Compound, Case, Method, Refractive index at 589 nm including excitonic effects, expt.
ringwoodite (Mg2SiO4), +3% biaxial strain in the (110) plane, HSE06+BSE, 1.757, "unstrained Mg2SiO4 (olivine): refractive index = 1.651 (at 589 nm, mean index)"